Task: estimate the r²SCAN shifted to the HSE06 gap result for PbCdF4 (P4/mmm, tetragonal).
Answer: direct absorption onset at α = 1 μm⁻¹ 5.25 eV, calculated optical absorption onset relative to E_g 0.68 eV, direct absorption onset at α = 10 μm⁻¹ 5.97 eV, direct contribution to the absorption coefficient at 589 nm 0.00 per μm and ideal solar conversion efficiency of a 0.5 micron thick PV cell without phonon-assisted absorption 0.0 %

Task: estimate the r²SCAN+U shifted to the HSE06 gap result for FrZnNiF6 (Imma, orthorhombic).
Answer: direct absorption onset at α = 1 μm⁻¹ 3.04 eV, calculated optical absorption onset relative to E_g 0.11 eV, direct absorption onset at α = 10 μm⁻¹ 3.37 eV, direct contribution to the absorption coefficient at 589 nm 0.00 per μm and ideal solar conversion efficiency of a 0.5 micron thick PV cell without phonon-assisted absorption 4.1 %

Task: estimate the r²SCAN+rVV10 shifted to the HSE06 gap result for PaBrCl3 (C2/m).
Answer: direct absorption onset at α = 1 μm⁻¹ 3.40 eV, calculated optical absorption onset relative to E_g 0.36 eV, direct absorption onset at α = 10 μm⁻¹ 5.28 eV, direct contribution to the absorption coefficient at 589 nm 0.00 per μm and ideal solar conversion efficiency of a 0.5 micron thick PV cell without phonon-assisted absorption 1.5 %

Q: What does r²SCAN+rVV10 shifted to the HSE06 gap give for Ni(O2)2F2 (Pca21)?
A: The direct absorption onset at α = 1 μm⁻¹ is 3.17 eV, the calculated optical absorption onset relative to E_g is 0.05 eV, the direct absorption onset at α = 10 μm⁻¹ is 3.20 eV, the direct contribution to the absorption coefficient at 589 nm is 0.00 per μm and the ideal solar conversion efficiency of a 0.5 micron thick PV cell without phonon-assisted absorption is 2.9 %.

Task: estimate the r²SCAN shifted to the HSE06 gap+SOC result for NH4CsI2 (I41/amd, tetragonal).
Answer: direct absorption onset at α = 1 μm⁻¹ 4.46 eV, calculated optical absorption onset relative to E_g 0.03 eV, direct absorption onset at α = 10 μm⁻¹ 5.35 eV, direct contribution to the absorption coefficient at 589 nm 0.00 per μm and ideal solar conversion efficiency of a 0.5 micron thick PV cell without phonon-assisted absorption 0.0 %

Q: What does r²SCAN+U shifted to the HSE06 gap give for K2CoBr2F2 (C2/m, monoclinic)?
A: The direct absorption onset at α = 1 μm⁻¹ is 5.24 eV, the calculated optical absorption onset relative to E_g is 0.54 eV, the direct absorption onset at α = 10 μm⁻¹ is 5.88 eV, the direct contribution to the absorption coefficient at 589 nm is 0.00 per μm and the ideal solar conversion efficiency of a 0.5 micron thick PV cell without phonon-assisted absorption is 0.0 %.

Task: estimate the r²SCAN shifted to the HSE06 gap result for RbIF2 (R-3m, rhombohedral).
Answer: direct absorption onset at α = 1 μm⁻¹ 6.04 eV, calculated optical absorption onset relative to E_g 2.55 eV, direct absorption onset at α = 10 μm⁻¹ 6.56 eV, direct contribution to the absorption coefficient at 589 nm 0.00 per μm and ideal solar conversion efficiency of a 0.5 micron thick PV cell without phonon-assisted absorption 0.0 %

Task: estimate the r²SCAN+rVV10 shifted to the HSE06 gap result for Fr4RbBr5 (Immm, orthorhombic).
Answer: direct absorption onset at α = 1 μm⁻¹ 5.14 eV, calculated optical absorption onset relative to E_g 0.08 eV, direct absorption onset at α = 10 μm⁻¹ 6.00 eV, direct contribution to the absorption coefficient at 589 nm 0.00 per μm and ideal solar conversion efficiency of a 0.5 micron thick PV cell without phonon-assisted absorption 0.0 %

Task: estimate the r²SCAN+rVV10 shifted to the HSE06 gap result for C12H14N2OS (P-1).
Answer: direct absorption onset at α = 1 μm⁻¹ 4.20 eV, calculated optical absorption onset relative to E_g 0.05 eV, direct absorption onset at α = 10 μm⁻¹ 4.23 eV, direct contribution to the absorption coefficient at 589 nm 0.00 per μm and ideal solar conversion efficiency of a 0.5 micron thick PV cell without phonon-assisted absorption 0.0 %

Q: What does r²SCAN shifted to the HSE06 gap give for KAlF4 (P21/m, monoclinic)?
A: The direct absorption onset at α = 1 μm⁻¹ is 9.81 eV, the calculated optical absorption onset relative to E_g is 0.39 eV, the direct absorption onset at α = 10 μm⁻¹ is 10.56 eV, the direct contribution to the absorption coefficient at 589 nm is 0.00 per μm and the ideal solar conversion efficiency of a 0.5 micron thick PV cell without phonon-assisted absorption is 0.0 %.

Task: estimate the r²SCAN+U shifted to the HSE06 gap result for Rb2CrCl5·H2O (Pnma, orthorhombic).
Answer: direct absorption onset at α = 1 μm⁻¹ 4.33 eV, calculated optical absorption onset relative to E_g 0.08 eV, direct absorption onset at α = 10 μm⁻¹ 4.77 eV, direct contribution to the absorption coefficient at 589 nm 0.00 per μm and ideal solar conversion efficiency of a 0.5 micron thick PV cell without phonon-assisted absorption 0.0 %

Task: estimate the r²SCAN shifted to the HSE06 gap result for Pb2As2O5 (P21/c).
Answer: direct absorption onset at α = 1 μm⁻¹ 4.05 eV, calculated optical absorption onset relative to E_g 0.17 eV, direct absorption onset at α = 10 μm⁻¹ 4.36 eV, direct contribution to the absorption coefficient at 589 nm 0.00 per μm and ideal solar conversion efficiency of a 0.5 micron thick PV cell without phonon-assisted absorption 0.0 %